Computed values

crystal	space group	theory	theoretical band gap [eV]
Ba₂H₃F	Pmc2₁	HSE06 hybrid DFT	4.68